ordered Sn0.125Si0.875 [P3m1], ε_[1-100] = -0.8%, uniaxial by CHGNet 0.3.0 (machine-learned potential) → average volume per atom 22 Å^3/atom